Computed values

Compound	Symmetry	Case	Theory	Result
Ba2EuO6U	P2_1/c, no. 14	151Eu Mössbauer spectroscopy	r2SCAN	isomer shift at Eu nuclei (EuF3 standard) -2.7 mm/s
Ba2BiEuNa3Sb2	Amm2, no. 38	151Eu Mössbauer spectroscopy	r2SCAN+rVV10	isomer shift at Eu nuclei (EuF3 standard) -11.6 mm/s; quadrupole coupling eQV_zz at the Eu site 13.42 mm/s; europium electric field gradient (V_zz) 10.7 ×10²¹ V/m²; electric field gradient asymmetry η at the europium nucleus 0.08